DFT results

Formula & Symmetry & Method & Result \\
\hline
Sc7Si3 & I4/mcm, no. 140 & r2SCAN meta-GGA & unit cell volume (Z = 8) 1686 Å³ \\
InAl2PAs2 & I-4m2, no. 119 & PW91 & unit cell volume 291.8 Å³; number of atoms in the cell 12; volume per atom 24.32 Å³ \\
cadmium metastannate & P21/m, no. 11 & MACE-MPA-0 (machine-learned potential) & unit cell volume 156.3 Å³; number of atoms in the cell 10 \\
Lu2MgTaO5N & Pc, no. 7 & r²SCANh & unit cell volume (Z = 2) 231.8 Å³; volume per atom 11.59 Å³ \\